Calculations on Ca₂LaCu₄Ga₂ in C2/m, no. 12 with DFT (r2SCAN) yield a number of electrons in occupied 4s states per Ga atom of 1.4, a mean energy of the filled gallium 4s states measured from the Fermi level of -6.49 eV, a number of electrons in occupied 4p states per Ga atom of 3.1 and a mean energy of the filled gallium 4p states measured from the Fermi level of -2.28 eV.
Calculations on In₇Ga₂ in P3̄1m, no. 162 with DFT (r2SCAN) yield a number of electrons in occupied 5s states per In atom of 1.2, a mean energy of the filled indium 5s states measured from the Fermi level of -4.89 eV, a number of electrons in occupied 5p states per In atom of 1.7, a mean energy of the filled indium 5p states measured from the Fermi level of -3.43 eV, a number of electrons in occupied 4s states per Ga atom of 1.3 and a mean energy of the filled gallium 4s states measured from the Fermi level of -5.72 eV.
With r²SCAN+rVV10, we obtain for PtC₂N₂H₈Cl₂ in P1̄, no. 2 a number of electrons in occupied 2p states per C atom of 2.8, a C 2p-band center vs. VBM (occupied states) of -6.78 eV, a number of electrons in occupied 3p states per Cl atom of 5.5 and a Cl 3p-band center vs. VBM (occupied states) of -3.57 eV.
With DFT (r2SCAN), we obtain for BaAl₂Si₃O₄N₄ in Cmc2₁, no. 36 a number of electrons in occupied 5p states per Ba atom of 5.9, a Ba 5p-band center vs. VBM (occupied states) of -11.74 eV, a number of electrons in occupied 3p states per Al atom of 0.8, an Al 3p-band center vs. VBM (occupied states) of -3.74 eV, a number of electrons in occupied 3p states per Si atom of 1.1 and a Si 3p-band center vs. VBM (occupied states) of -4.65 eV.
Calculations on Ca₂NbPt₄Ge₃ in P4̄m2, no. 115 with DFT (r2SCAN) yield a number of electrons in occupied 4p states per Ge atom of 3.2 and a mean energy of the filled germanium 4p states measured from the Fermi level of -3.85 eV.
With DFT (r2SCAN), we obtain for YPtCuSi₂ in P4/nmm, no. 129 a number of electrons in occupied 3p states per Si atom of 3.1 and a mean energy of the filled silicon 3p states measured from the Fermi level of -3.91 eV.
With DFT (r2SCAN), we obtain for Hf₂GaGe₃ in Amm2, no. 38 a number of electrons in occupied 5d states per Hf atom of 3.3, a mean energy of the filled hafnium 5d states measured from the Fermi level of -2.76 eV, a number of electrons in occupied 4s states per Ga atom of 1.1, a mean energy of the filled gallium 4s states measured from the Fermi level of -6.53 eV, a number of electrons in occupied 4p states per Ga atom of 2.1 and a mean energy of the filled gallium 4p states measured from the Fermi level of -3.87 eV.
With DFT (r2SCAN), we obtain for YNbCo₂Sb₂ in Pmn2₁, no. 31 a number of electrons in occupied 4d states per Y atom of 2.4, an Y 4d-band center vs. VBM (occupied states) of -2.13 eV, a number of electrons in occupied 4d states per Nb atom of 4.3, a Nb 4d-band center vs. VBM (occupied states) of -2.25 eV, a number of electrons in occupied 3d states per Co atom of 8.0 and a Co 3d-band center vs. VBM (occupied states) of -1.28 eV.
With r²SCAN+U, we obtain for SrCo4O8 in C2/m a number of electrons in occupied 3d states per Co atom of 7.0, a Co 3d-band center vs. VBM (occupied states) of -2.77 eV, a number of electrons in occupied 2p states per O atom of 4.9 and an O 2p-band center vs. VBM (occupied states) of -3.17 eV.
Calculations on Sc₂MgPt₄Ga in R3̄m, no. 166 with DFT (r2SCAN) yield a number of electrons in occupied 3d states per Sc atom of 1.8, a mean energy of the filled scandium 3d states measured from the Fermi level of -3.21 eV, a number of electrons in occupied 5d states per Pt atom of 9.1, a mean energy of the filled platinum 5d states measured from the Fermi level of -3.63 eV, a number of electrons in occupied 4s states per Ga atom of 1.2 and a mean energy of the filled gallium 4s states measured from the Fermi level of -7.25 eV.
With r²SCAN+rVV10, we obtain for C₁₁H₁₂Cl₂N₂S₂ in Fdd2, no. 43 a number of electrons in occupied 3p states per S atom of 3.8, a S 3p-band center vs. VBM (occupied states) of -2.75 eV, a number of electrons in occupied 3p states per Cl atom of 5.7 and a Cl 3p-band center vs. VBM (occupied states) of -0.57 eV.
Calculations on La₈AuGe₅ in I4̄, no. 82 with DFT (r2SCAN) yield a number of electrons in occupied 5d states per La atom of 2.0, a mean energy of the filled lanthanum 5d states measured from the Fermi level of -1.82 eV, a number of electrons in occupied 4f states per La atom of 0.1, a mean energy of the filled lanthanum 4f states measured from the Fermi level of -1.26 eV, a number of electrons in occupied 5d states per Au atom of 9.5 and a mean energy of the filled gold 5d states measured from the Fermi level of -4.98 eV.
With DFT (r2SCAN), we obtain for MnAu4 in I4/m a number of electrons in occupied 3d states per Mn atom of 5.5, a mean energy of the filled manganese 3d states measured from the Fermi level of -3.43 eV, a number of electrons in occupied 5d states per Au atom of 9.7 and a mean energy of the filled gold 5d states measured from the Fermi level of -4.59 eV.
With r²SCAN+rVV10, we obtain for YbUPo₄ in Imm2, no. 44 a number of electrons in occupied 5d states per Yb atom of 1.8, a mean energy of the filled ytterbium 5d states measured from the Fermi level of -3.90 eV, a number of electrons in occupied 4f states per Yb atom of 13.6, a mean energy of the filled ytterbium 4f states measured from the Fermi level of -0.78 eV, a number of electrons in occupied 6d states per U atom of 2.5 and a mean energy of the filled uranium 6d states measured from the Fermi level of -2.81 eV.
Calculations on BaZnOTe in P6₃mc, no. 186 with r²SCAN+rVV10 yield a number of electrons in occupied 5p states per Ba atom of 5.9, a Ba 5p-band center vs. VBM (occupied states) of -11.76 eV, a number of electrons in occupied 3d states per Zn atom of 9.9, a Zn 3d-band center vs. VBM (occupied states) of -6.39 eV, a number of electrons in occupied 2p states per O atom of 5.4 and an O 2p-band center vs. VBM (occupied states) of -2.01 eV.
Calculations on La6CoNi2 in P21/c with DFT (r2SCAN) yield a number of electrons in occupied 5d states per La atom of 2.3, a mean energy of the filled lanthanum 5d states measured from the Fermi level of -1.51 eV, a number of electrons in occupied 4f states per La atom of 0.2, a mean energy of the filled lanthanum 4f states measured from the Fermi level of -1.39 eV, a number of electrons in occupied 3d states per Co atom of 7.9 and a mean energy of the filled cobalt 3d states measured from the Fermi level of -1.83 eV.
With DFT (r2SCAN), we obtain for Ba3Al2Ge2 in Immm a number of electrons in occupied 4p states per Ge atom of 3.8 and a mean energy of the filled germanium 4p states measured from the Fermi level of -1.80 eV.
With r²SCAN+rVV10, we obtain for C₁₂H₈CoN₄O₂ in P2₁/c, no. 14 a number of electrons in occupied 3d states per Co atom of 7.3, a Co 3d-band center vs. VBM (occupied states) of -1.84 eV, a number of electrons in occupied 2p states per C atom of 2.4, a C 2p-band center vs. VBM (occupied states) of -6.01 eV, a number of electrons in occupied 2p states per O atom of 4.7 and an O 2p-band center vs. VBM (occupied states) of -4.68 eV.
With r²SCAN+rVV10, we obtain for wurtzite InSb a number of electrons in occupied 5s states per In atom of 1.1, an In 5s-band center vs. VBM (occupied states) of -6.02 eV, a number of electrons in occupied 5p states per In atom of 1.8, a number of electrons in occupied 5s states per Sb atom of 1.5, a Sb 5s-band center vs. VBM (occupied states) of -9.43 eV and a number of electrons in occupied 5p states per Sb atom of 3.5.
With DFT (r2SCAN), we obtain for Y2PtAl in P21/m a number of electrons in occupied 4d states per Y atom of 2.0, a mean energy of the filled yttrium 4d states measured from the Fermi level of -2.04 eV, a number of electrons in occupied 5d states per Pt atom of 8.9, a mean energy of the filled platinum 5d states measured from the Fermi level of -3.57 eV, a number of electrons in occupied 3p states per Al atom of 2.4 and a mean energy of the filled aluminum 3p states measured from the Fermi level of -1.94 eV.
Calculations on BiCuMg30O32 in P4/mmm with DFT (r2SCAN) yield a number of electrons in occupied 2p states per O atom of 5.5 and an O 2p-band center vs. VBM (occupied states) of -5.41 eV.
With DFT (r2SCAN), we obtain for Ca₃Ag₂Al in P4/mmm, no. 123 a number of electrons in occupied 4d states per Ag atom of 9.9, a mean energy of the filled silver 4d states measured from the Fermi level of -4.98 eV, a number of electrons in occupied 3p states per Al atom of 2.9 and a mean energy of the filled aluminum 3p states measured from the Fermi level of -1.33 eV.
With r²SCAN+rVV10, we obtain for AgB₂AsO₆ in C2/c, no. 15 a number of electrons in occupied 4p states per As atom of 1.3, an As 4p-band center vs. VBM (occupied states) of -6.00 eV, a number of electrons in occupied 2p states per O atom of 4.9 and an O 2p-band center vs. VBM (occupied states) of -4.19 eV.
Calculations on TiNiPd3 in C2/m with DFT (r2SCAN) yield a number of electrons in occupied 3d states per Ti atom of 2.7, a mean energy of the filled titanium 3d states measured from the Fermi level of -2.52 eV, a number of electrons in occupied 3d states per Ni atom of 8.9, a mean energy of the filled nickel 3d states measured from the Fermi level of -1.58 eV, a number of electrons in occupied 4d states per Pd atom of 9.3 and a mean energy of the filled palladium 4d states measured from the Fermi level of -3.20 eV.